Calculated properties

crystal; symmetry; method; result
Mg₂NiAu; Fm-3m; revTPSS; volume of the conventional unit cell (16 atoms) 248.3 Å³
Sc₆Zn₆Sn₂Si; C2/m; r2SCAN; cell volume (Z = 2) 554.8 Å³
La₅Y₂In₄; P2/m; r2SCAN; "cell volume V 339.1 Å³; number of atoms in the cell 11; volume per atom 30.83 Å³"
In₄Te₂SeS; P3m1; PET-MAD-S 1.6+D3(BJ) (machine-learned potential); "unit-cell volume 252.3 Å³; number of formula units Z 1"
w-BN; -; PBEsol; "conventional cell volume 23.53 Å³; number of atoms in the cell 4"
LiBr; F-43m; r2SCAN+rVV10; cell volume V (Z = 4) 195.8 Å³
AlIn₇O₁₂; P1; PBEsol; "unit cell volume 236.2 Å³; number of formula units Z 1"
CuIn₂AsSe₂; I-4m2; PET-OMat-S+D3(BJ) (machine-learned potential); "volume of the unit cell 308.2 Å³; number of atoms in the cell 12"
Au₂Cu; I4/mmm; PBEsol; "volume of the conventional unit cell 90.87 Å³; number of formula units Z 2"
PdAgCuIn; P3m1; optB86b-vdW; unit cell volume (Z = 1) 66.52 Å³
zinc blende InP; F-43m; revPBE+D3(BJ); volume of the conventional unit cell (Z = 4) 204.8 Å³
CaLa2MgNi; P4/mmm; r2SCAN; "cell volume V 157.1 Å³; number of formula units Z 1"